Calculated properties

compound  symmetry  theory  remark  result
AgMnO2  P-1  r2SCAN  -  unit cell volume (Z = 1) 49.90 Å³
YSc3GaN5  R3m  PBEsol  -  unit cell volume (hexagonal axes) 343.1 Å³; number of formula units Z 3; volume per atom 11.44 Å³
KHSe  P21/m  r2SCAN  doubtful: it relaxed to a cell whose proportions differ from the given one's by over 8%  unit cell volume (Z = 2) 154.4 Å³
CaFe2P2  I4/mmm  PBEsol  -  unit cell volume 138.7 Å³; number of atoms in the cell 10
MgCoCl3I  P1  PBEsol  -  unit cell volume (6 atoms) 183.6 Å³
CsRb2YF6  R3  r2SCAN  -  unit cell volume (hexagonal axes) 653.4 Å³; number of atoms in the cell 30
Si3GeS8  I-42m  MACE-MPA-0+D3(BJ) (machine-learned potential)  -  unit cell volume 499.5 Å³; number of formula units Z 2
KClO3  Pnma  r2SCAN  -  unit cell volume 340.8 Å³; number of atoms in the cell 20; volume per atom 17.04 Å³